* Nb2MnFe3 in P63/mmc: DFT-r2SCAN total magnetic moment per atom 0.35 Bohr magnetons per atom
* RbCrMo2O8 in No. 147: r2SCAN+U total magnetic moment per atom 0.25 Bohr magnetons per atom